Calculated properties

[r2SCAN] BaPd5 in P6/mmm, (10-11) surface, ending in BaPd2 over Pd: work function = 3.34 eV
[r2SCAN] ZrTi4Mn in C2/m, (110) surface, 7.8 Å film (remark: doubtful: the cells may differ in a second way, such as a distortion that only some of them made, so their differences needn't come from the stated change): work function = 3.86 eV
[r2SCAN] Ti2FeNiSb2 in R3m, rhombohedral, (10-11) slab, Fe-terminated, with Ti beneath: work function = 3.48 eV
[PBEsol] heazlewoodite (Ni3S2), (0001) slab, thickness t = 7.0 Å: work function = 5.35 eV
[SG4] Sc6SeS5 in C2/m, monoclinic, (010) slab, thickness t = 16.5 Å: work function = 2.78 eV
[r2SCAN] W2Fe6C in Pmmm, orthorhombic, (201) slab: work function = 4.77 eV
[r2SCAN] Zr2Co2Zn in P4/mbm, tetragonal, (210) slab: work function = 3.52 eV
[r²SCAN+rVV10] sudburyite (PdSb), (20-21) slab: work function = 4.68 eV
[r²SCAN+rVV10] Nd2BiO2 in P-3m1, trigonal, (01-11) slab: work function = 3.77 eV
[r2SCAN] Ca12Zn5In in Immm, orthorhombic, (011) slab, terminated by half a plane of In, with Ca beneath: work function = 3.04 eV
[r2SCAN] Zr4Co3Rh in Pm, (100) surface, ending in Zr over Rh: work function = 3.89 eV
[PBEsol] Mg5AgIn4 in P4/mmm, (110) surface, 6.9 Å film: work function = 4.00 eV
[rVV10] Ni2AuInSb in P3m1, trigonal, (11-20) slab, thickness t = 8.5 Å: work function = 4.73 eV
[PBEsol] Hf4Se3Te5, sheet, +1.5% biaxial strain in its plane: work function = 4.79 eV
[r2SCAN] ThNi2Al3 in P6/mmm, hexagonal, (20-21) slab, non-spin-polarized: work function = 3.82 eV
[r2SCAN] NiRh3Cd2 in R-3m, rhombohedral, (12-32) slab, non-spin-polarized: work function = 4.50 eV